DFT (r2SCAN) predicts that orthorhombic FeYbB4 in Pbam has a cohesive energy Ec of 5.78 eV atom⁻¹, a density of states at the Fermi level of 0.33 per eV per atom, a band-structure Sommerfeld coefficient γ_band of 4.68 mJ/(mol K²), a ρ_calc of 8.21 g cm⁻³ and a formation enthalpy with spin-orbit coupling of -0.559 eV atom⁻¹.

DFT (r2SCAN) predicts that tetragonal AlMn6Ge in P4/mmm has a cohesive energy Ec of 3.52 eV atom⁻¹, a density of states at the Fermi level of 0.49 per eV per atom, a band-structure Sommerfeld coefficient γ_band of 9.20 mJ/(mol K²) and a ρ_calc of 6.39 g cm⁻³.

r²SCAN+rVV10 gives monoclinic Np2TlK3Te6 in C2/m a cohesive energy Ec of 3.64 eV atom⁻¹, a density of states at the Fermi level of 0.27 per eV per atom, a band-structure Sommerfeld coefficient γ_band of 7.7 mJ/(mol K²), a ρ_calc of 5.87 g cm⁻³ and a formation enthalpy with spin-orbit coupling of -1.119 eV atom⁻¹.

r²SCAN+rVV10 gives monoclinic Np2Tl3KTe6 in C2/m a cohesive energy Ec of 3.59 eV atom⁻¹, a density of states at the Fermi level of 0.36 per eV per atom, a band-structure Sommerfeld coefficient γ_band of 10.2 mJ/(mol K²), a ρ_calc of 7.33 g cm⁻³ and a formation enthalpy with spin-orbit coupling of -0.803 eV atom⁻¹.

DFT (r2SCAN) predicts that monoclinic Ga2In6Ca in C2/m has a cohesive energy Ec of 2.59 eV atom⁻¹, a density of states at the Fermi level of 0.37 per eV per atom, a band-structure Sommerfeld coefficient γ_band of 7.83 mJ/(mol K²) and a ρ_calc of 6.46 g cm⁻³.

DFT (r2SCAN) predicts that PuAsOSe2 in Pccm has a cohesive energy Ec of 4.41 eV atom⁻¹, a density of states at the Fermi level of 0.50 per eV per atom, a band-structure Sommerfeld coefficient γ_band of 5.90 mJ/(mol K²), a ρ_calc of 7.66 g cm⁻³ and a formation enthalpy with spin-orbit coupling of -1.607 eV atom⁻¹.

r²SCAN+rVV10 predicts that monoclinic NpPdBaTe3 in P2_1/m has a cohesive energy Ec of 4.51 eV atom⁻¹, a density of states at the Fermi level of 0.33 per eV per atom, a band-structure Sommerfeld coefficient γ_band of 4.62 mJ/(mol K²) and a ρ_calc of 7.11 g cm⁻³.

DFT (r2SCAN) predicts that tetragonal AlInCu in P4/nmm has a cohesive energy Ec of 3.40 eV atom⁻¹, a density of states at the Fermi level of 0.28 per eV per atom, a band-structure Sommerfeld coefficient γ_band of 2.01 mJ/(mol K²) and a ρ_calc of 6.27 g cm⁻³.